formula, symmetry, case, theory, remark, result
beta-Ca3N2, -, cobalt-on-calcium substitution, HSE06, -, transition level above valence band (+3/+1) 0.46 eV; transition level below conduction band (+3/+1) 1.25 eV; transition level above valence band (+1/0) 0.84 eV; transition level below conduction band (+1/0) 0.87 eV; transition level above valence band (0/-1) 1.55 eV; transition level below conduction band (0/-1) 0.17 eV
BaF6Sr2, #139, "sulfur-on-fluorine substitution, Wyckoff position 4d (0, 0.5, 0.25), growth conditions most favorable for the defect", r2SCAN with HSE06 band edges, further charges may be stable, formation energy with Fermi level in mid gap 3.14 eV